Computed values

La2SI (space group R-3m) / r2SCAN+rVV10 / energy above the lowest-energy combination of other phases: 32 meV per atom